Computed values

Sr2AuN (space group Cmcm) by r2SCAN → G-modulus 25 GPa, Young's modulus 64 GPa
Zr(SO4)2 (space group Pnma) by r2SCAN → G-modulus 41.2 GPa, Young's modulus 106 GPa, ν 0.29, theoretical density 3.63 g cm⁻³, bulk modulus B 82.3 GPa, A_U 0.19 [expt.: density 3.71 g/cm³ (α, single crystal, direct density measurement)]
AgCd2GaS4 (space group I-42m) by r2SCAN → G-modulus 18.8 GPa, Young's modulus 51.3 GPa, ν 0.37, theoretical density 4.70 g cm⁻³, bulk modulus B 63.5 GPa, A_U 1.1 [expt.: AgCd2GaS4 (orthorhombic, Pmn21): density 4.726 g/cm³ (X-ray density)]
InZr2(PO4)3 (space group R-3c) by r2SCAN → G-modulus 49.7 GPa, Young's modulus 132 GPa, ν 0.32, theoretical density 3.60 g cm⁻³, bulk modulus B 125 GPa, A_U 0.71
FeCoAl2 (space group I4/mmm) by r2SCAN → G-modulus 111 GPa, Young's modulus 269 GPa
Sr2Sn(Se4)(OH)6·6H2O (space group P-1) by r2SCAN+rVV10 → G-modulus 13.9 GPa, Young's modulus 36.9 GPa, ν 0.32, theoretical density 3.33 g cm⁻³, bulk modulus B 34.0 GPa, A_U 2.1
LiNbO3-type FeScO3 by r2SCAN → G-modulus 82 GPa, Young's modulus 214 GPa
V2O(BO3) (space group P21/c) by r2SCAN+U → G-modulus 65.4 GPa, Young's modulus 174 GPa, ν 0.33, theoretical density 4.29 g cm⁻³, bulk modulus B 165 GPa, A_U 0.94
NbNi2B2 (space group Cmc21) by r2SCAN → G-modulus 151 GPa, Young's modulus 383 GPa, ν 0.27, theoretical density 7.92 g cm⁻³, bulk modulus B 280 GPa, A_U 0.28
Bi2ZnMnO6 (space group R3) by r2SCAN+U → G-modulus 35.4 GPa, Young's modulus 96.4 GPa, ν 0.36, theoretical density 8.70 g cm⁻³, bulk modulus B 111 GPa, A_U 4.4
Sc4RhGa3 (space group P4/mmm) by r2SCAN → G-modulus 38.8 GPa, Young's modulus 103 GPa, ν 0.32, theoretical density 5.63 g cm⁻³, bulk modulus B 95.5 GPa, A_U 2.9
Ca2Ni6P3 (space group P-62m) by r2SCAN → G-modulus 70 GPa, Young's modulus 179 GPa